With r²SCAN, we obtain for RbCd2Zn2As3 (P-4m2) (remark: doubtful) a unit-cell volume (Z = 1) of 200.6 Å³ and a volume per atom of 25.08 Å³. Calculations on LaTiSbS6 (Cmc21) with r2SCAN+rVV10 yield a unit-cell volume (Z = 4) of 812.2 Å³.